DFT results

Calculations on Cu2ZnSnSeS3 (space group P1) with r²SCAN yield an electrons per atom (filled shells, Cu 3d) of 9.8, a band centre from the valence band top (filled shells, Cu 3d) of -1.88 eV, an electrons per atom (filled shells, Zn 3d) of 10, a band centre from the valence band top (filled shells, Zn 3d) of -7.38 eV, an electrons per atom (filled shells, Sn 5s) of 1.3 and a band centre from the valence band top (filled shells, Sn 5s) of -9.01 eV. With r²SCAN, we obtain for K₄Cm₂(CO₃)₃F₄ (space group C2, no. 5) an electrons per atom (filled shells, C 2p) of 1.4, a band centre from the valence band top (filled shells, C 2p) of -6.23 eV, an electrons per atom (filled shells, O 2p) of 4.7, a band centre from the valence band top (filled shells, O 2p) of -3.42 eV, an electrons per atom (filled shells, F 2p) of 5.6 and a band centre from the valence band top (filled shells, F 2p) of -3.48 eV.